## Cs₂Li₂TiO₄ (cesium lithium titanium oxide) in #2
r2SCAN results
phonon entropy at 50 K: 35.1 J/(mol K)
phonon entropy at 100 K: 84.6 J/(mol K)
phonon entropy at 200 K: 168.3 J/(mol K)
phonon entropy at 298 K: 234.0 J/(mol K)
phonon entropy at 600 K: 371.7 J/(mol K)
phonon entropy at 1000 K: 481.5 J/(mol K)